Calculated properties

## Lu2FeZnO6 (R-3)
DFT (PBEsol) results
cell volume V (hexagonal axes): 318.9 Å³
number of atoms in the cell: 30